| Formula | Space group | Method | Conventional cell volume [Å³] | Number of atoms in the cell |
|---|---|---|---|---|
| cubic AuSbSr2 | Fm-3m | DFT-r2SCAN | 491.0 | 16 |